First-principles data

Q: What does r2SCAN+U give for lutetium manganite in P6$_{3}$cm, #185?
A: The unit cell volume is 358.8 Å³, the number of formula units Z is 6 and the volume per atom is 11.96 Å³.

Q: What does r2SCAN+rVV10 give for Rb3Bi5Cu2S10 in Pnnm?
A: The unit cell volume (40 atoms) is 1044 Å³.

Task: estimate the r2SCAN result for Na$_{2}$ZnSiSe$_{2}$S$_{2}$ in C2, #5.
Answer: unit cell volume 372.4 Å³ and number of formula units Z 2

Task: estimate the r2SCAN result for MgPtCuAu in Pmmm, #47.
Answer: unit cell volume (Z = 1) 59.60 Å³